Calculated properties

MnSiP5 (Cm, no. 8) was studied in GGA-PBEsol, where its net magnetic moment μ equals 0.00 μB/atom.